First-principles data

crystal; theory; remark; Cahill-Pohl minimum thermal conductivity at room temperature [W m⁻¹ K⁻¹]; Cahill-Pohl lower limit to the thermal conductivity at high T [W m⁻¹ K⁻¹]; longitudinal elastic wave speed [km s⁻¹]; transverse speed of sound [km s⁻¹]
Ta2O5-SiO2 glass (37.4 mol% SiO2, balance Ta2O5); r²SCAN+rVV10; a learned potential made the glass; 0.76; 0.82; 4.02; 2.29
Te36Se34Ge30 glass; r²SCAN+rVV10; "a learned potential made the glass; its conductivities tend to be high"; 0.25; 0.26; 2.22; 1.23
Te66Ag25Ge9 glass; r²SCAN+rVV10; "a learned potential made the glass; its conductivities tend to be high"; 0.30; 0.31; 2.62; 1.35
amorphous Ti84Zr16 oxide; r²SCAN+rVV10; a learned potential made the glass; 1.2; 1.4; 6.33; 3.36
Ta2O5-Lu2O3-SiO2 glass (31.9 mol% SiO2 and 18.5 mol% Lu2O3, balance Ta2O5); r²SCAN+rVV10; a learned potential made the glass; 0.76; 0.82; 4.06; 2.21
HfO2-WO3-La2O3 glass (30.5 mol% WO3 and 13 mol% La2O3, balance HfO2); r²SCAN+rVV10; a learned potential made the glass; 0.76; 0.81; 4.12; 2.16
As37S32Ge31 glass; r²SCAN+rVV10; "a learned potential made the glass; its conductivities tend to be high"; 0.43; 0.44; 3.19; 1.81
Se41S33As26 glass; r²SCAN+rVV10; "a learned potential made the glass; its conductivities tend to be high"; 0.28; 0.28; 2.27; 1.22
Si0.46B0.15C0.11N0.28 glass (2.865 g/cc); r²SCAN+rVV10; a learned potential made the glass; 1.6; 2.4; 10.0; 5.77
Te59Sb21Ge10Se10 glass; r²SCAN+rVV10; "a learned potential made the glass; its conductivities tend to be high"; 0.24; 0.24; 2.23; 1.16
Hf0.7Al0.25Si0.05O0.75N0.75 glass; r²SCAN+rVV10; a learned potential made the glass; 0.98; 1.1; 5.16; 2.74
Sb36Ge34Te30 glass; r²SCAN+rVV10; "a learned potential made the glass; its conductivities tend to be high"; 0.33; 0.33; 2.75; 1.54
La0.51Al0.34Zr0.15O1.22N0.23 glass; r²SCAN+rVV10; a learned potential made the glass; 0.86; 0.96; 5.12; 2.66
amorphous La2Hf2O7; r²SCAN+rVV10; a learned potential made the glass; 0.78; 0.85; 4.54; 2.31
Sn0.51In0.49O1.755 glass; r²SCAN+rVV10; a learned potential made the glass; 0.91; 1.0; 5.01; 2.54
Si0.19B0.17C0.64 glass (2.982 g/cc); r²SCAN+rVV10; a learned potential made the glass; 1.8; 3.6; 12.2; 7.07